Computed values

PET-OMat-S (machine-learned potential) run on RbNaCu₂Se₂ (space group P3̄m1) finished: cell volume = 141.2 Å³, number of formula units Z = 1